DFT results

| Formula | Symmetry | Case | Method | Remark | ΔE for site exchange of a nearby atom pair [eV] |
|---|---|---|---|---|---|
| La₃MoO₇ | P2₁2₁2₁, #19 | interchange of one La atom and one Mo atom, charge: 0 | r²SCAN+U | - | 2.47 |
| Ta₃C₂ | R3̄m, #166 | interchange of one C atom and one Ta atom, charge: 0 | r2SCAN meta-GGA | ends as another defect, in which an exchanged atom lies far from the site that it was given | 12.10 |
| LaAuSb | P6₃/mmc, #194 | interchange of one Au atom and one Sb atom, charge: 0 | r²SCAN+rVV10 | - | 2.06 |
| cubic zirconium oxide sulfide | - | interchange of one O atom and one S atom, charge: 0 | r2SCAN meta-GGA | - | 2.62 |